First-principles data

At the r²SCAN level, orthorhombic LaGaO3 [Pnma] shows a volume of the unit cell (Z = 4) of 236.4 Å³.
According to rSCAN, Sn₃PbTe₄ [Pm-3m] has a volume of the unit cell (8 atoms) of 264.3 Å³ and a volume per atom of 33.04 Å³.
According to MACE-MPA-0 (machine-learned potential), Sc₃SeTe₂ [Immm] has a volume of the unit cell (Z = 2) of 285.8 Å³ and a volume per atom of 23.82 Å³.
At the SevenNet-0 (machine-learned potential) level, CaBaS2 [R-3m] shows a volume of the unit cell (hexagonal axes) of 338.2 Å³ and a number of formula units Z of 3.
At the r²SCAN+rVV10 level, Cs₂ZnTe₂ [Ibam] shows a volume of the unit cell (20 atoms) of 838.0 Å³.
According to MACE-MPA-0 (machine-learned potential), ZrVC2 [R-3m] has a volume of the unit cell (hexagonal axes, Z = 3) of 131.5 Å³ and a volume per atom of 10.96 Å³.
According to r²SCAN+rVV10, KAgPuCl₅ [C2/c] has a volume of the unit cell (32 atoms) of 947.8 Å³.
According to revTPSS, MgZnSSe [P4/mmm] has a volume of the unit cell of 72.56 Å³ and a number of formula units Z of 1.
At the HSE level, CuMgAlS₃ [C222₁] shows a volume of the unit cell (Z = 4) of 480.5 Å³.
According to DFT-LDA, CaFI [P4/nmm] has a volume of the unit cell (Z = 2) of 132.7 Å³ and a volume per atom of 22.12 Å³.
According to r²SCAN, V₂Ru₃ [I4/mmm] has a volume of the unit cell of 135.7 Å³ and a number of formula units Z of 2.
At the GGA-PBEsol level, MnPd3Ni4 [Immm] shows a volume of the unit cell (16 atoms) of 198.4 Å³.
At the HSE06+D3 level, RhGaSe₃ [P2₁/m] shows a volume of the unit cell of 229.5 Å³ and a number of atoms in the cell of 10.
According to r²SCAN+rVV10, VN [Fm-3m] has a volume of the unit cell (Z = 4) of 69.10 Å³.
At the HSE level, NaPSSe₂ [Immm] shows a volume of the unit cell of 579.1 Å³ and a number of formula units Z of 4.
According to BEEF-vdW, Y2SnN [R-3m] has a volume of the unit cell (hexagonal axes) of 252.3 Å³ and a number of formula units Z of 3.